{"compound": "Fe2Pd8Ag", "space_group": "C2/m", "method": "DFT (r2SCAN)", "E_above_hull [meV per atom]": 20, "E_coh per atom [eV atom⁻¹]": 4.21, "density of states at the Fermi level [per eV per atom]": 0.59, "bare Sommerfeld coefficient [mJ/(mol K²)]": 15.4, "mass density [g/cc]": 10.93}
{"compound": "NiRhB", "space_group": "C2/m", "method": "DFT (r2SCAN)", "E_above_hull [meV per atom]": 42, "E_coh per atom [eV atom⁻¹]": 5.70, "density of states at the Fermi level [per eV per atom]": 0.58, "bare Sommerfeld coefficient [mJ/(mol K²)]": 4.08, "mass density [g/cc]": 9.59}
{"compound": "PtAgAu2Sn6", "space_group": "P2_1/c", "method": "DFT (r2SCAN)", "E_above_hull [meV per atom]": 86, "E_coh per atom [eV atom⁻¹]": 3.60, "density of states at the Fermi level [per eV per atom]": 0.36, "bare Sommerfeld coefficient [mJ/(mol K²)]": 8.5, "mass density [g/cc]": 9.93, "heat of formation with spin-orbit effects included [eV atom⁻¹]": -0.098}
{"compound": "BaCa4Ag5", "space_group": "P4/mmm", "method": "DFT (r2SCAN)", "E_above_hull [meV per atom]": 39, "E_coh per atom [eV atom⁻¹]": 2.73, "density of states at the Fermi level [per eV per atom]": 0.72, "bare Sommerfeld coefficient [mJ/(mol K²)]": 17.0, "mass density [g/cc]": 5.22}